We ran HSE06 hybrid DFT on TaTiNb₄Si₄ (space group P4/m) and found that its unit-cell volume is 154.9 Å³ and its number of atoms in the cell is 10.
We ran DFT (PBEsol) on MgHg₂Zn₂Se₅ (space group I-4m2) and found that its unit-cell volume is 511.7 Å³, its number of formula units Z is 2 and its volume per atom is 25.59 Å³.
When AgCNTe (space group Pnnm) is calculated with HSE06 hybrid DFT, the unit-cell volume (16 atoms) is 443.2 Å³.
When AuMn₂Zn (space group I-4m2) is calculated with r2SCAN meta-GGA (remark: not the ground state), the unit-cell volume (Z = 2) is 123.1 Å³ and the volume per atom is 15.39 Å³.
When Pd3Cu (space group Imm2) is calculated with r2SCAN meta-GGA, the unit-cell volume (8 atoms) is 113.8 Å³.
When B1 VC is calculated with PET-OMAD-S (machine-learned potential), the unit-cell volume is 69.76 Å³ and the number of formula units Z is 4.
We ran DFT (PBE) on Ta₂Nb₃CN₄ (space group P3m1) and found that its unit-cell volume is 110.4 Å³ and its number of atoms in the cell is 10.
We ran PET-OMat-S (machine-learned potential) on ZrNiCuIn (space group F-43m) and found that its unit-cell volume (Z = 4) is 257.3 Å³.
We ran BLYP on MoSi2-type Hf₂Cu and found that its unit-cell volume is 117.1 Å³ and its number of atoms in the cell is 6.
When MgZn₅ (space group P-6m2) is calculated with DFT (PBEsol), the unit-cell volume (Z = 1) is 90.99 Å³ and the volume per atom is 15.16 Å³.
We ran DFT (PBEsol) on V₅Mo₃ (space group Cmmm) and found that its unit-cell volume (16 atoms) is 220.7 Å³.
We ran r2SCAN meta-GGA on Ag₄HfTe₃S (space group Cm) and found that its unit-cell volume is 514.0 Å³ and its number of atoms in the cell is 18.
When EuAlH₅ (space group P2₁2₁2₁) is calculated with r2SCAN meta-GGA, the unit-cell volume is 278.9 Å³ and the number of formula units Z is 4.
When MnP-type NiSi (space group Pnma) is calculated with SevenNet-0 (machine-learned potential), the unit-cell volume (8 atoms) is 97.47 Å³.
We ran DFT (PBEsol) on Sn₂Si₃CGe₄ (space group Imm2) and found that its unit-cell volume is 424.6 Å³, its number of formula units Z is 2 and its volume per atom is 21.23 Å³.
When BaMo2P2 (space group I4/mmm) is calculated with r2SCAN meta-GGA, the unit-cell volume is 209.5 Å³, the number of formula units Z is 2 and the volume per atom is 20.95 Å³.
When K4BN2Cl (space group P21) is calculated with r2SCAN meta-GGA, the unit-cell volume is 1861 Å³ and the number of atoms in the cell is 80.
We ran PET-OMat-S (machine-learned potential) on Mn₂FeCoNi₁₂ (space group Pmmm) and found that its unit-cell volume is 177.8 Å³ and its number of atoms in the cell is 16.
When Pb3SnBeTe5 (space group R3m) is calculated with MACE-MPA-0 (machine-learned potential), the unit-cell volume (hexagonal axes, 30 atoms) is 976.8 Å³.
We ran r2SCAN+D3(BJ)-ATM on CaYS₂ (space group P6₃/mmc) and found that its unit-cell volume is 174.3 Å³ and its number of atoms in the cell is 8.
We ran B3LYP on CdI2-type VCl₂ (remark: it relaxed far from the starting structure) and found that its unit-cell volume (Z = 1) is 113.8 Å³.
We ran PET-OMAD-S (machine-learned potential) on Sc2InGaN4 (space group Cmmm) and found that its unit-cell volume is 178.4 Å³ and its number of atoms in the cell is 16.
When Zr₂GeSi₃ (space group Pmma) is calculated with r2SCAN meta-GGA, the unit-cell volume is 205.7 Å³ and the number of formula units Z is 2.
When MoPt₃P₅ (space group Pca2₁) is calculated with r2SCAN+rVV10, the unit-cell volume is 1137 Å³ and the number of atoms in the cell is 72.